Simulation summary

MgNi3P2 in C2/m was studied in r²SCAN, where its cell volume (Z = 6) equals 447.8 Å³. Within GGA-PBEsol, SnO₂ in I4̄2d, #122 is found to have a cell volume (12 atoms) of 263.7 Å³. Lu(CN₂)F in Pmmm, #47 was studied in HSE, where its cell volume equals 82.25 Å³ and its number of formula units Z equals 1. SrAg₂PbS₄ in I4̄2m, #121 was studied in HSE, where its cell volume equals 381.1 Å³ and its number of formula units Z equals 2. Be₂Si₂Bi₃Sb in C2, #5 was studied in HSE, where its cell volume (16 atoms) equals 419.7 Å³. Within r²SCAN, Li₂Rh₃As in R3̄m, #166 is found to have a cell volume (hexagonal axes) of 274.3 Å³ and a number of atoms in the cell of 18. Within r²SCAN, LiZrNiAl in F4̄3m, #216 is found to have a cell volume of 230.1 Å³ and a number of atoms in the cell of 16. Within GGA-PBEsol, MoWIr₄Al₂ in P4/mmm, #123 is found to have a cell volume of 112.2 Å³ and a number of formula units Z of 1. Within r2SCAN+D3(BJ)-ATM, In₂Te₅ in C2/m, #12 is found to have a cell volume (Z = 2) of 491.8 Å³. Within r2SCAN+D3(BJ), RhTeBr in C2/m, #12 is found to have a cell volume of 300.4 Å³ and a number of atoms in the cell of 12. Within GGA-PBE, LiHfIrGe in F-43m is found to have a cell volume of 245.4 Å³, a number of formula units Z of 4 and a volume per atom of 15.34 Å³. Sr₄H₂O₃ in R3̄m, #166 was studied in r²SCAN, where its cell volume (hexagonal axes, 27 atoms) equals 443.9 Å³.